C3Ge4Pb7 (space group R3m, no. 160) by PET-MAD-S 1.6 (machine-learned potential) -> unit-cell volume (hexagonal axes) 1103 Å³, number of formula units Z 3, volume per atom 26.26 Å³